First-principles data

Crystal & Space group & Method & Remark & Result \\
\hline
PbSi7C8 & P3m1 & MACE-MPA-0+D3(BJ) (machine-learned potential) & - & volume of the unit cell 180.3 Å³; number of formula units Z 1 \\
monoclinic Bi5Er8Pb3Te24 & Cm, no. 8 & r²SCAN+rVV10 & - & cell volume V (80 atoms) 2737 Å³ \\
C15 TaV2 & Fd-3m, no. 227 & r2SCAN & - & unit cell volume (Z = 8) 358.0 Å³ \\
tetragonal Cs3NbO8 & I-42m, no. 121 & SevenNet-0 (machine-learned potential) & - & conventional cell volume (Z = 2) 488.7 Å³ \\
orthorhombic potassium niobate & Amm2, no. 38 & r²SCAN+D3(BJ) & - & cell volume V (10 atoms) 128.6 Å³ \\
orthorhombic O8SeTe3 & Ama2, no. 40 & rVV10 & - & unit-cell volume (48 atoms) 777.2 Å³; volume per atom 16.19 Å³ \\
rhombohedral Bi2LuNaO6 & R3, no. 146 & r²SCAN+D3(BJ)-ATM & - & conventional cell volume (hexagonal axes) 436.0 Å³; number of formula units Z 3 \\
orthorhombic Cs2NiTe4 & Cmcm, no. 63 & r²SCAN+rVV10 & - & conventional cell volume 1120 Å³; number of atoms in the cell 28 \\
hexagonal close-packed titanium & - & PET-OMat-S (machine-learned potential) & - & unit cell volume (2 atoms) 34.66 Å³ \\
orthorhombic Ge5Si3 & Pmm2, no. 25 & PET-MAD-S 1.6 (machine-learned potential) & - & volume of the conventional unit cell 174.1 Å³; number of formula units Z 1 \\
monoclinic Al10Li5N20Nb3V2 & P21, no. 4 & r2SCAN & - & unit cell volume 884.0 Å³; number of atoms in the cell 80; volume per atom 11.05 Å³ \\
triclinic C14H11ClF3N & P-1, no. 2 & r²SCAN+rVV10 & - & unit cell volume (60 atoms) 606.6 Å³ \\
monoclinic MoSi2Ti & P21/m, no. 11 & MACE-MPA-0 (machine-learned potential) & doubtful: it relaxed to a cell whose proportions differ from the given one's by over 8% & volume of the conventional unit cell 115.2 Å³; number of formula units Z 2; volume per atom 14.40 Å³ \\
tetragonal Ga2HfW5 & P-4m2, no. 115 & HSE12s & - & volume of the unit cell 126.7 Å³; number of formula units Z 1 \\
trigonal Cl3Li6N & P-3m1, no. 164 & PBEsol+D3(BJ) & - & volume of the unit cell 134.3 Å³; number of atoms in the cell 10 \\
hexagonal AgGaTi & P63/mmc, no. 194 & PBEsol & - & unit cell volume 95.46 Å³; number of formula units Z 2 \\
cubic BrK2O6Y & Fm-3m, no. 225 & BLYP & - & unit cell volume (Z = 4) 557.4 Å³; volume per atom 13.94 Å³ \\
trigonal Al5InN6 & P3m1, no. 156 & TPSS & - & unit-cell volume (Z = 1) 136.3 Å³; volume per atom 11.36 Å³ \\
tetragonal OPt2S & P-4m2, no. 115 & r2SCAN & - & cell volume 61.88 Å³; number of atoms in the cell 4; volume per atom 15.47 Å³ \\
tetragonal Ca3O7Sn2 & I4/mmm, no. 139 & r2SCAN & - & unit cell volume 320.5 Å³; number of formula units Z 2; volume per atom 13.36 Å³ \\
MnRhNiAl & Pmmm & LDA & - & unit cell volume (4 atoms) 48.87 Å³ \\
trigonal CdHgSe2 & P3m1, no. 156 & Stillinger-Weber (force field) & - & unit-cell volume 111.7 Å³; number of formula units Z 1 \\
KS2O3 & Cc & r²SCAN+rVV10 & - & unit cell volume 1680 Å³; number of formula units Z 16 \\
monoclinic zirconium titanate & P21/m, no. 11 & LDA & - & volume of the conventional unit cell 124.4 Å³; number of atoms in the cell 12 \\
trigonal tin ditelluride & P-3m1, no. 164 & PBE+D3(BJ) & - & unit cell volume 91.00 Å³; number of atoms in the cell 3 \\
zinc selenide & - & PBEsol & - & cell volume V (8 atoms) 179.3 Å³; volume per atom 22.41 Å³ \\
monoclinic lead metastannate & C2/m, no. 12 & SevenNet-l3i5 (machine-learned potential) & - & volume of the conventional unit cell (20 atoms) 326.6 Å³ \\
orthorhombic B4NbV & Immm, no. 71 & PBEsol & - & unit cell volume 101.6 Å³; number of atoms in the cell 12 \\
orthorhombic MoReSe8VW & Pmm2, no. 25 & r²SCAN+D3(BJ) & - & unit cell volume (Z = 1) 240.0 Å³; volume per atom 20.00 Å³ \\
monoclinic GeHfO8Sn2 & Cm, no. 8 & SevenNet-0 (machine-learned potential) & - & unit cell volume 321.7 Å³; number of formula units Z 2 \\
triclinic C18H18N4O6 & P1, no. 1 & r²SCAN+rVV10 & - & cell volume V (46 atoms) 418.6 Å³; volume per atom 9.100 Å³ \\
rhombohedral Co9Hf2Lu & R-3m, no. 166 & PET-OMat-S (machine-learned potential) & - & volume of the conventional unit cell (hexagonal axes, Z = 3) 476.3 Å³ \\